| Formula | Symmetry | Functional | Remark | Result |
|---|---|---|---|---|
| VZr2 intermetallic | P6/mmm, hexagonal | r²SCAN+D3(BJ)-ATM | - | cell volume V 58.56 Å³; number of formula units Z 1; volume per atom 19.52 Å³ |
| BiTaSe4 | P-6m2 | PBE+D3(BJ) | - | cell volume V (Z = 1) 145.1 Å³ |
| cubic AlLaO3 | Pm-3m | r²SCAN+rVV10 | - | cell volume V (Z = 1) 53.83 Å³ |
| HfTiO4 | Pmc21 | GGA-PBEsol | - | unit cell volume (12 atoms) 220.4 Å³; volume per atom 18.37 Å³ |
| zincblende MnTe | - | r²SCAN+rVV10 | - | cell volume 246.8 Å³; number of formula units Z 4 |
| U2IrZn3 | R-3m | r²SCAN | - | conventional cell volume (hexagonal axes, 18 atoms) 319.7 Å³ |
| Gd5Y3O12 (gadolinium yttrium oxide) | I212121, orthorhombic | r²SCAN | - | cell volume 1235 Å³; number of atoms in the cell 80 |
| La3MgO (lanthanum magnesium oxide) | Pm-3m, cubic | r²SCAN+rVV10 | - | cell volume V (5 atoms) 132.6 Å³; volume per atom 26.52 Å³ |
| Fe2MnCo5Al4 intermetallic | I4/mmm, tetragonal | r²SCAN | - | cell volume V (24 atoms) 285.4 Å³ |
| Ti4Mo2CN | P-3m1, trigonal | SevenNet-0 (machine-learned potential) | doubtful: it relaxed to a cell whose proportions differ from the given one's by over 8% | volume of the unit cell 107.8 Å³; number of atoms in the cell 8 |
| Hg3MnO2F6 | P-3m1, trigonal | r²SCAN+U+rVV10 | - | unit-cell volume (12 atoms) 189.8 Å³; volume per atom 15.82 Å³ |
| Hf3S4Se2 | P-3m1, trigonal | optB88-vdW | - | cell volume V 209.9 Å³; number of atoms in the cell 9 |
| SrW2O6 (strontium tungsten oxide) | C2/m, monoclinic | BLYP | - | unit-cell volume 268.6 Å³; number of atoms in the cell 18 |
| LuYNi2 intermetallic | Pmc21, orthorhombic | r²SCAN | - | cell volume (8 atoms) 154.0 Å³ |
| Mg2Sn3O8 (magnesium tin oxide) | P63mc, hexagonal | HSE | - | volume of the unit cell (26 atoms) 314.6 Å³ |
| Nb6AlSiC4 | P-6m2, hexagonal | MACE-MPA-0 (machine-learned potential) | - | unit cell volume 160.4 Å³; number of atoms in the cell 12 |
| Ga2SbAs | I-42d | HSE06+D3 | - | conventional cell volume 395.0 Å³; number of formula units Z 4 |
| Ag2PdO2 (silver palladium oxide) | Immm, orthorhombic | GGA-PBE | - | unit cell volume 142.7 Å³; number of formula units Z 2 |
| TiAu2 intermetallic | I4/mmm, tetragonal | SevenNet-0 (machine-learned potential) | - | cell volume (6 atoms) 104.0 Å³ |
| Zn2Sn2Sb3As | C2 | r²SCAN+rVV10 | - | unit cell volume 472.2 Å³; number of formula units Z 2 |
| Mg2ZnSbAs | P3m1, trigonal | r²SCAN | - | unit cell volume (Z = 1) 110.8 Å³; volume per atom 22.16 Å³ |
| h-WO3 | P6/mmm, hexagonal | PET-MAD-S 1.6 (machine-learned potential) | - | cell volume (12 atoms) 178.9 Å³ |
| Pb4Hg4Se2Te3S3 | Pm, monoclinic | GGA-PBEsol | - | cell volume V 436.5 Å³; number of formula units Z 1 |
| In2SnS5 (indium tin sulfide) | P-1, triclinic | r²SCAN+rVV10 | - | cell volume 741.1 Å³; number of atoms in the cell 32 |
| sillimanite (Al2SiO5) | Pnma, orthorhombic | r²SCAN | - | unit cell volume (Z = 4) 331.5 Å³ |
| K3RbCdP2 (potassium rubidium cadmium phosphide) | R3m, rhombohedral | PET-MAD-S 1.6 (machine-learned potential) | - | unit cell volume (hexagonal axes, Z = 3) 781.6 Å³ |
| Lu2CrO6 (lutetium chromium oxide) | P212121, orthorhombic | r²SCAN | - | unit-cell volume 422.6 Å³; number of atoms in the cell 36 |
| CuPt-ordered AlGaAs2 | - | MACE-MPA-0 (machine-learned potential) | - | unit cell volume (hexagonal axes, 12 atoms) 282.3 Å³ |
| PbHg4S3Se2 | I4mm, tetragonal | GGA-PBEsol | - | volume of the unit cell 452.0 Å³; number of atoms in the cell 20 |
| YCoAl2 intermetallic | Cmcm, orthorhombic | GGA-PBEsol | - | unit cell volume (Z = 4) 274.8 Å³; volume per atom 17.17 Å³ |
| BaGa | R-3m | r²SCAN | - | volume of the conventional unit cell (hexagonal axes) 473.2 Å³; number of formula units Z 6 |
| Hf2ZrSnS8 (hafnium zirconium tin sulfide) | P2, monoclinic | SevenNet-l3i5+D3(BJ) (machine-learned potential) | - | conventional cell volume (Z = 1) 264.2 Å³ |